tetragonal Y3PdZn2 (P4/mmm, no. 123) | DFT-r2SCAN | elastic constant C11 120 GPa | elastic constant C12 53.5 GPa | elastic constant C13 53.4 GPa | elastic constant C33 107 GPa | elastic constant C44 38.8 GPa | elastic constant C66 44.2 GPa
monoclinic BaAgZnF7 (P21/c, no. 14) | DFT-r2SCAN | elastic constant C11 76.5 GPa | elastic constant C12 48.6 GPa | elastic constant C13 42.4 GPa | elastic constant C22 91.4 GPa | elastic constant C23 41.3 GPa | elastic constant C33 104 GPa
monoclinic BaAgScS3 (P21/m, no. 11) | DFT-r2SCAN | elastic constant C44 34.2 GPa | elastic constant C55 25.3 GPa | elastic constant C66 40.5 GPa | elastic constant C15 -12.8 GPa | elastic constant C25 1.7 GPa | elastic constant C35 4.4 GPa
IrSbSe (P21/c) | DFT-r2SCAN | elastic constant C11 252 GPa | elastic constant C12 75.5 GPa | elastic constant C13 69.7 GPa | elastic constant C22 288 GPa | elastic constant C23 72.0 GPa | elastic constant C33 256 GPa
tetragonal Pt5ZnBi (P4/mmm, no. 123) | DFT-r2SCAN | elastic constant C11 236 GPa | elastic constant C12 158 GPa | elastic constant C13 146 GPa | elastic constant C33 240 GPa | elastic constant C44 62.3 GPa | elastic constant C66 92.5 GPa
monoclinic Ca3MgNi2 (C2/m, no. 12) | r²SCAN+rVV10 (remark: elastically unstable) | elastic constant C46 -13.9 GPa
Nb4SiB (P4/mcc) | DFT-r2SCAN | elastic constant C11 379 GPa | elastic constant C12 117 GPa | elastic constant C13 145 GPa | elastic constant C33 346 GPa | elastic constant C44 154 GPa | elastic constant C66 144 GPa
orthorhombic ZrGeTe3Se (Cmc21, no. 36) | r²SCAN+rVV10 | elastic constant C44 12.4 GPa | elastic constant C55 20.4 GPa | elastic constant C66 13.6 GPa
tetragonal TaCuSn2 (P4/nmm, no. 129) | DFT-r2SCAN | elastic constant C11 191 GPa | elastic constant C12 109 GPa | elastic constant C13 91.1 GPa | elastic constant C33 174 GPa | elastic constant C66 79.4 GPa
hexagonal LaNi3Si2 (P63/mmc, no. 194) | DFT-r2SCAN | elastic constant C11 207 GPa | elastic constant C12 153 GPa | elastic constant C13 75.1 GPa | elastic constant C33 207 GPa | elastic constant C44 54.0 GPa
orthorhombic TaMn2B4 (Immm, no. 71) | DFT-r2SCAN | elastic constant C11 609 GPa | elastic constant C12 151 GPa | elastic constant C13 94.9 GPa | elastic constant C22 468 GPa | elastic constant C23 116 GPa | elastic constant C33 570 GPa
monoclinic Ti2V4Ga3N3 (C2/c, no. 15) | DFT-r2SCAN | elastic constant C11 284 GPa | elastic constant C12 60.3 GPa | elastic constant C13 97.2 GPa | elastic constant C22 279 GPa | elastic constant C23 103 GPa | elastic constant C33 285 GPa
VNi4Ge (C2/m) | DFT-r2SCAN | elastic constant C46 -30.8 GPa
ZnS (P3m1) | DFT-r2SCAN | elastic constant C11 129 GPa | elastic constant C12 59.7 GPa | elastic constant C13 45.1 GPa | elastic constant C33 148 GPa | elastic constant C44 30.5 GPa | elastic constant C14 0.0 GPa
Mn9Au31 (P4/m) | DFT-r2SCAN | elastic constant C16 3.9 GPa
trigonal ordered W0.75Mo0.25Te0.5SeS0.5 (P3m1, no. 156) | r²SCAN+rVV10 | elastic constant C11 195 GPa | elastic constant C12 43.7 GPa | elastic constant C13 11.4 GPa | elastic constant C33 50.1 GPa | elastic constant C44 16.0 GPa | elastic constant C14 -0.1 GPa